Calculated properties

Compound	Symmetry	Case	Method	Remark	Result
ScCuSrSe₂S	Cmcm, No. 63	Li at the Sr position (LiSr), growth conditions most conducive to defect formation	r2SCAN with HSE06 band edges	-	charge-state 0 formation energy (EF at the VB maximum) 1.01 eV; charge-state -1 formation energy (EF at the VB maximum) 1.03 eV
MoScO₄	P-1, No. 2	nonmagnetic calculation	r²SCAN	-	theoretical density 4.95 g/cm3; E_coh 6.30 eV atom⁻¹
W₂Ti₉O₂₄	P2₁, No. 4	-	r2SCAN+U	-	shear elastic modulus 94 GPa; E-modulus 237 GPa
Pd₃BaO₄	Pm-3n, No. 223	-	r²SCAN	-	elastic modulus c11 240 GPa; elastic modulus c12 118 GPa; elastic modulus c44 79.6 GPa
Bi₂BaB₄O₁₀	P2₁/c, No. 14	Ba-on-Bi antisite (BaBi), Wyck. 4e, frac. coords [0.27, 0.65, 0.63]	r2SCAN with HSE06 band edges	further charges may be stable	acceptor ionization energy (-1/0) 1.24 eV; (-1/0) level's depth below the conduction band minimum 3.46 eV
Y₄N₂Te₂S	C2/m, No. 12	-	r²SCAN	-	max. polar LO freq. 671 cm⁻¹
Ba₂GeIr₃O₁₂	R-3m, No. 166	-	r²SCAN	-	computed E_gap 0.00 eV
Zn2PN3	Cc	-	r²SCAN	-	formation enthalpy -0.53 eV atom⁻¹
MnTl₂Cl₂Br₄	I4/mmm, No. 139	(101) facet, t_film = 22.8 Å	r²SCAN	-	surface electron affinity χ 6.12 eV
K3BaCu7S6	C2/m	at 300 K	r²SCAN	-	cubic-to-harmonic force ratio in percent at classical thermal displacements 26; four-phonon share of heat-carrying phonon scattering in per cent 11; wave-like tunneling share of κL in percent 18
CoMnTi	Imma, No. 74	-	r²SCAN	-	number of 3d electrons per titanium atom in filled states 2.9; EF-referenced center of mass of the occupied Ti 3d partial DOS -1.94 eV; number of 3d electrons per manganese atom in filled states 5.8; EF-referenced center of mass of the occupied Mn 3d partial DOS -2.45 eV; number of 3d electrons per cobalt atom in filled states 7.8; EF-referenced center of mass of the occupied Co 3d partial DOS -2.59 eV
NpHBr₅	C2/c, No. 15	-	HSE06	-	computed E_gap 2.52 eV